Calculated properties

Au6InMn (P4/mmm, no. 123) / r2SCAN / Bader partial charge averaged over Mn sites: 1.09 e / Bader partial charge averaged over Au sites: -0.33 e / Bader partial charge averaged over In sites: 0.89 e
BaO8P2V (C2/m, no. 12) / r²SCAN+U / Bader partial charge averaged over Ba sites: 1.72 e / Bader partial charge averaged over V sites: 2.33 e / Bader partial charge averaged over P sites: 3.89 e / Bader partial charge averaged over O sites: -1.48 e
Ni4Sc3Si2Sn2 (Immm, no. 71) / r2SCAN / Bader partial charge averaged over Sc sites: 1.53 e / Bader partial charge averaged over Ni sites: -0.51 e / Bader partial charge averaged over Sn sites: -1.02 e / Bader partial charge averaged over Si sites: -0.25 e
Ag2Ge4HfZr (P4mm, no. 99) / r2SCAN / Bader partial charge averaged over Hf sites: 1.55 e / Bader partial charge averaged over Zr sites: 1.51 e / Bader partial charge averaged over Ag sites: -0.21 e / Bader partial charge averaged over Ge sites: -0.66 e
CsRbTl2Br8 (I-4) / r²SCAN+rVV10 / Bader partial charge averaged over Cs sites: 0.85 e / Bader partial charge averaged over Rb sites: 0.86 e / Bader partial charge averaged over Tl sites: 1.13 e / Bader partial charge averaged over Br sites: -0.50 e
Sc5Se4 (I4/m, no. 87) / r2SCAN / Bader partial charge averaged over Sc sites: 1.29 e / Bader partial charge averaged over Se sites: -1.61 e
Fe6HfP4 (P-6m2, no. 187) / r2SCAN / Bader partial charge averaged over Hf sites: 1.79 e / Bader partial charge averaged over Fe sites: 0.31 e / Bader partial charge averaged over P sites: -0.91 e
KFeMo2O8 (C2/c) / r²SCAN+U / Bader partial charge averaged over K sites: 0.89 e / Bader partial charge averaged over Fe sites: 2.06 e / Bader partial charge averaged over Mo sites: 2.78 e / Bader partial charge averaged over O sites: -1.06 e
Cl6HPu (C2/c, no. 15) / r²SCAN+rVV10 / Bader partial charge averaged over Pu sites: 2.26 e / Bader partial charge averaged over H sites: 0.43 e / Bader partial charge averaged over Cl sites: -0.45 e
C18H20O8P2Pb (C2, no. 5) / r²SCAN+rVV10 / Bader partial charge averaged over Pb sites: 1.55 e / Bader partial charge averaged over H sites: 0.12 e / Bader partial charge averaged over C sites: 0.01 e / Bader partial charge averaged over P sites: 3.45 e / Bader partial charge averaged over O sites: -1.38 e
C6H8MnO4 (C2/c) / r²SCAN+rVV10 / Bader partial charge averaged over Mn sites: 1.58 e / Bader partial charge averaged over H sites: 0.03 e / Bader partial charge averaged over C sites: 0.57 e / Bader partial charge averaged over O sites: -1.30 e
C26H48Cl2P2Pd (P1) / r²SCAN+rVV10 / Bader partial charge averaged over Pd sites: 0.22 e / Bader partial charge averaged over C sites: -0.12 e / Bader partial charge averaged over P sites: 1.85 e / Bader partial charge averaged over H sites: 0.01 e / Bader partial charge averaged over Cl sites: -0.63 e
C3O11Tl4U (C2/c, no. 15) / r2SCAN / Bader partial charge averaged over Tl sites: 0.84 e / Bader partial charge averaged over U sites: 3.01 e / Bader partial charge averaged over C sites: 2.33 e / Bader partial charge averaged over O sites: -1.22 e
CsZnCmS3 (Cmcm, no. 63) / r²SCAN+rVV10 / Bader partial charge averaged over Cs sites: 0.83 e / Bader partial charge averaged over Zn sites: 0.86 e / average Bader charge of Cm: 1.84 e / Bader partial charge averaged over S sites: -1.18 e
C2DyNi (Amm2, no. 38) / r2SCAN / Bader partial charge averaged over Dy sites: 1.78 e / Bader partial charge averaged over Ni sites: 0.11 e / Bader partial charge averaged over C sites: -0.95 e
BiHo2Rb3S6 (C2/m, no. 12) / r²SCAN+rVV10 / Bader partial charge averaged over Rb sites: 0.80 e / Bader partial charge averaged over Ho sites: 1.97 e / Bader partial charge averaged over Bi sites: 1.39 e / Bader partial charge averaged over S sites: -1.29 e
Cu2S4SrTi (I222, no. 23) / r2SCAN / Bader partial charge averaged over Sr sites: 1.59 e / Bader partial charge averaged over Cu sites: 0.44 e / Bader partial charge averaged over Ti sites: 1.80 e / Bader partial charge averaged over S sites: -1.07 e
Ba2BiLaO6 (C2/m, no. 12) / r2SCAN / Bader partial charge averaged over Ba sites: 1.59 e / Bader partial charge averaged over La sites: 2.11 e / Bader partial charge averaged over Bi sites: 2.57 e / Bader partial charge averaged over O sites: -1.31 e
AsLaNi2Sn (P4/nmm, no. 129) / r2SCAN / Bader partial charge averaged over La sites: 1.56 e / Bader partial charge averaged over Ni sites: -0.36 e / Bader partial charge averaged over Sn sites: -0.27 e / Bader partial charge averaged over As sites: -0.57 e
Ca4InMg3 (R-3m, no. 166) / r2SCAN / Bader partial charge averaged over Ca sites: 1.23 e / Bader partial charge averaged over Mg sites: -0.93 e / Bader partial charge averaged over In sites: -2.13 e
Fe5O24P6Sn (R3, no. 146) / r²SCAN+U / Bader partial charge averaged over Fe sites: 1.96 e / Bader partial charge averaged over Sn sites: 2.75 e / Bader partial charge averaged over P sites: 3.90 e / Bader partial charge averaged over O sites: -1.50 e
FeHf5Te3 (Pnma, no. 62) / r2SCAN / Bader partial charge averaged over Fe sites: -2.07 e / Bader partial charge averaged over Hf sites: 1.09 e / Bader partial charge averaged over Te sites: -1.12 e
Br16Ca5Cd3 (Cm, no. 8) / r²SCAN+rVV10 / Bader partial charge averaged over Ca sites: 1.56 e / Bader partial charge averaged over Cd sites: 1.09 e / Bader partial charge averaged over Br sites: -0.69 e
CrB-type SiYb / r2SCAN / Bader partial charge averaged over Yb sites: 1.30 e / Bader partial charge averaged over Si sites: -1.30 e
CdO4PRb (P2_1/m, no. 11) / r2SCAN / Bader partial charge averaged over Rb sites: 0.89 e / Bader partial charge averaged over Cd sites: 1.39 e / Bader partial charge averaged over P sites: 3.83 e / Bader partial charge averaged over O sites: -1.53 e
Cl4I2NpRb2 (I4/mmm, no. 139) / r²SCAN+U / Bader partial charge averaged over Rb sites: 0.89 e / Bader partial charge averaged over Np sites: 2.21 e / Bader partial charge averaged over I sites: -0.61 e / Bader partial charge averaged over Cl sites: -0.69 e
Pd3ScZn2 (Cmmm, no. 65) / r2SCAN / Bader partial charge averaged over Sc sites: 1.62 e / Bader partial charge averaged over Pd sites: -0.73 e / Bader partial charge averaged over Zn sites: 0.28 e
Au2CoLa6 (P2_1/c, no. 14) / r2SCAN / Bader partial charge averaged over La sites: 0.92 e / Bader partial charge averaged over Co sites: -1.54 e / Bader partial charge averaged over Au sites: -2.00 e
CuMnPtRh (Pmmm, no. 47) / r2SCAN / Bader partial charge averaged over Mn sites: 0.97 e / Bader partial charge averaged over Rh sites: -0.37 e / Bader partial charge averaged over Pt sites: -0.80 e / Bader partial charge averaged over Cu sites: 0.20 e
Ni3Cu3Zn (P63/m) / r2SCAN / Bader partial charge averaged over Ni sites: -0.07 e / Bader partial charge averaged over Cu sites: -0.03 e / Bader partial charge averaged over Zn sites: 0.29 e
CdMnO6Te (P-31c, no. 163) / r²SCAN+U / Bader partial charge averaged over Cd sites: 1.46 e / Bader partial charge averaged over Mn sites: 2.02 e / Bader partial charge averaged over Te sites: 3.42 e / Bader partial charge averaged over O sites: -1.15 e
NiPt (P2, no. 3) / r2SCAN / Bader partial charge averaged over Ni sites: 0.33 e / Bader partial charge averaged over Pt sites: -0.33 e